Compound & Symmetry & System & Theory & Remark & Result \\
\hline
Ce3AgGeS7 & P63 & - & r2SCAN & - & d ln M/d ln V 0.11; bulk modulus (K) 64.6 GPa \\
InGaSe2Te & Cm & - & PET-OMat-S+D3(BJ) (machine-learned potential) & - & lowest zone-centre optic mode frequency (negative when imaginary) 13.54 cm^-1 \\
α-Si$_{3}$N$_{4}$ & - & - & r2SCAN & - & one-dimensional rms displacement of Si atoms at 298 K 0.050 Å; one-dimensional rms displacement of N atoms at 298 K 0.060 Å \\
BaMgAuZn$_{2}$ & Imm2 & - & r2SCAN & - & partial DOS of Ba 5d states at E$_{F}$ per eV and Ba atom 1.03; partial DOS of Au 5d states at E$_{F}$ per eV and Au atom 0.052; partial DOS of Zn 3d states at E$_{F}$ per eV and Zn atom 0.006 \\
WNi$_{2}$ & Immm & biaxial ε$_{∥}$ = +1%, (001) plane & SevenNet-0 (machine-learned potential) & - & cell volume per atom 12.6 Å³/atom \\
NaLiTlSb & F-43m & - & r2SCAN with spin–orbit coupling & - & SOC-induced valence-band spin splitting 29 meV; valence-band spin-splitting strength α$_{v}$ 1.6 eV Å; conduction-band spin splitting 41 meV; k-linear conduction-band spin-splitting coefficient 2.1 eV Å \\
příbramite (CuSbSe$_{2}$) & Pnma & - & r2SCAN+rVV10 & - & Sb quadrupolar coupling magnitude 268 MHz; position of the highest-frequency peak in the antimony NQR spectrum 80.0 MHz \\
RbUSbO$_{6}$ & Imma & - & r2SCAN & - & mean Bader atomic volume of rubidium 30.9 Å³; mean Bader atomic volume of uranium 14.2 Å³; mean Bader atomic volume of antimony 8.9 Å³; mean Bader atomic volume of oxygen 16.4 Å³ \\
Zn2SiS4 & I-42m & - & r2SCAN & - & second-order elastic constant C$_{11}$ 76.5 GPa; second-order elastic constant C$_{12}$ 27.3 GPa; second-order elastic constant C$_{13}$ 44.4 GPa; second-order elastic constant C$_{33}$ 76.1 GPa; second-order elastic constant C$_{44}$ 44.8 GPa; second-order elastic constant C$_{66}$ 32.7 GPa \\
ScNiRuZn & Pmmm & - & r2SCAN & - & ε$_{2}$ at 0.5 eV excluding the intraband (Drude) term 26; ε$_{2}$ at 0.75 eV excluding the intraband (Drude) term 33; ε$_{2}$ at 1 eV excluding the intraband (Drude) term 25; ε$_{2}$ at 1.25 eV excluding the intraband (Drude) term 22; ε$_{2}$ at 1.5 eV excluding the intraband (Drude) term 29; ε$_{2}$ at 2 eV excluding the intraband (Drude) term 24 \\
Ca$_{2}$NiSn$_{8}$ & P4/mmm & - & r2SCAN & - & E$_{f}$ -0.24 eV atom⁻¹ \\
CrPd2Pt9 & P4/mmm & - & r2SCAN with spin–orbit coupling & - & MCA constant -1.71 MJ/m³; magnetocrystalline energy -1.9 meV per magnetic atom \\
TaRu$_{3}$RhAl$_{3}$ & Amm2 & - & MACE-MPA-0 (machine-learned potential) & - & cell volume per atom 14.2 Å³/atom \\
Ba$_{3}$Au$_{3}$Ga$_{2}$ & Cmcm & - & r2SCAN & - & spectral extent of optical hyperbolicity 0.00 eV; interband ε$_{2}$ averaged over 800–2500 nm 34 \\
MnSiB & I4mm & - & r2SCAN & - & bulk modulus B 272 GPa \\
elpasolite Cs$_{2}$NaYCl$_{6}$ & - & - & r2SCAN+rVV10 & - & bulk-to-shear modulus ratio 1.73; longitudinal elastic wave velocity (v$_{l}$) 3.66 km s⁻¹; shear wave velocity 2.09 km s⁻¹; mean acoustic wave velocity 2.32 km s⁻¹; T$_{D}$ 222 K; κ$_{min}$ 0.45 W/m-K \\
C14H12N4O3 & P-1 & - & r2SCAN+rVV10 & - & second-order elastic constant C$_{44}$ 4.7 GPa; second-order elastic constant C$_{55}$ 6.9 GPa; second-order elastic constant C$_{66}$ 2.8 GPa; second-order elastic constant C$_{14}$ -0.7 GPa; second-order elastic constant C$_{15}$ -0.2 GPa; second-order elastic constant C$_{16}$ 1.9 GPa \\
Na$_{2}$IrH$_{7}$ & C2/c & - & r2SCAN+rVV10 & - & convex hull distance ΔE$_{hull}$ 57 meV/atom; cohesive energy of the solid 2.92 eV atom⁻¹; ρ 3.82 g/cm3; formation energy with SOC -0.300 eV atom⁻¹ \\
Cu$_{15}$AuB$_{16}$S$_{32}$ & P$\bar{4}$ & - & r2SCANh & - & E$_{f}$ -0.46 eV atom⁻¹ \\
La$_{2}$Pd$_{3}$TiGe$_{4}$ & P$\bar{4}$m2 & neutral antisite Pd on the Ge sublattice (site 1 of 3), supercell size: 30 atoms & PBEsol & - & D(E) averaged from about 0.4 eV below to about 0.4 eV above E$_{F}$ 0.554 states/eV per atom \\
BaSrPdO$_{3}$ & C2/m & negative charge carriers (e⁻) & r2SCAN with spin–orbit coupling & The undoped crystal's own electrons and holes change the coefficient by 10 μV/K or more up to 10¹⁹ per cm³ at 600 K and up to 10¹⁹ at 900 K, and the second set's often at heavier doping and lower temperature too. Those values hang on the gap, and on giving electrons and holes the same relaxation time. r2SCAN usually makes a gap too narrow. HSE06 gives these bands a gap of 2.01 eV & 900 K Seebeck coefficient when doped to 1e+18 carriers per cubic centimeter -275 uV/K; 900 K Seebeck coefficient when doped to 1e+19 carriers per cubic centimeter -314 uV/K; 900 K Seebeck coefficient when doped to 1e+20 carriers per cubic centimeter -299 uV/K; 900 K Seebeck coefficient when doped to 1e+21 carriers per cubic centimeter -116 uV/K \\
MgCN$_{2}$ & P6$_{3}$/mmc & absolute temperature 600 K & r2SCAN & - & median group speed of heat-conducting phonon modes 4.6 km s⁻¹ \\
ScPuF6 & Fm-3m & - & r2SCAN & - & shortest Sc–F bond length 2.02 Å; shortest Pu–F bond length 2.29 Å \\
Ba$_{3}$SrMg$_{2}$Si$_{4}$O$_{14}$ & Cm & - & r2SCAN & - & dE_g/dP 63.2 meV/GPa; calculated dE_g/d ln V -5.75 eV; calculated derivative of the smallest direct gap with respect to ln V -5.50 eV; bulk modulus (K) 91.0 GPa \\
Mg$_{3}$CdSTe$_{3}$ & R3m & - & r2SCAN+D3(BJ)-ATM & - & E$_{f}$ -1.03 eV atom⁻¹ \\
Sn$_{4}$SbTe$_{5}$ & I4/m & - & r2SCAN+rVV10 & - & mean Bader atomic volume of tin 26.0 Å³; mean Bader atomic volume of antimony 28.4 Å³; mean Bader atomic volume of tellurium 36.5 Å³ \\
Sr$_{3}$Ru$_{2}$Sn$_{7}$ & Cmmm & - & r2SCAN & - & bulk modulus B 61 GPa \\
Mg3ZnSe4 & P-43m & Fe on Mg's site, in the growth that favours it most & r2SCAN+rVV10 with HSE06 band edges & - & formation energy for E$_{F}$ in the middle of the band gap 0.35 eV \\
ScMg$_{8}$ & I4/mmm & - & r2SCAN & - & ε$_{2}$ at 0.5 eV excluding the intraband (Drude) term 121; ε$_{2}$ at 0.75 eV excluding the intraband (Drude) term 114; ε$_{2}$ at 1 eV excluding the intraband (Drude) term 55; ε$_{2}$ at 1.25 eV excluding the intraband (Drude) term 35; ε$_{2}$ at 1.5 eV excluding the intraband (Drude) term 31; ε$_{2}$ at 2 eV excluding the intraband (Drude) term 19 \\
Sc4In2O & I4/mmm & (103) surface, ending in ScO over In and, on the other side, ending in In over 3 Sc & r2SCAN & - & mean E$_{surf}$ 1.42 J/m²; mean tensile surface stress τ (in-plane average) 0.5 N/m \\
SrSnSeS & Pmm2 & - & HSE06 with spin–orbit coupling & - & intrinsic Seebeck coefficient along the a axis at room temperature -218 uV/K; intrinsic Seebeck coefficient along the a axis at 600 K -133 uV/K; intrinsic Seebeck coefficient along the a axis at 900 K -125 uV/K; intrinsic S$_{bb}$(300 K) 687 uV/K; intrinsic S$_{bb}$(600 K) 446 uV/K; intrinsic S$_{bb}$(900 K) 374 uV/K \\
KLiNbBr$_{6}$ & C2/c & - & r2SCAN+rVV10 & - & mean local plus induced spin moment per Nb atom 1 Bohr magnetons \\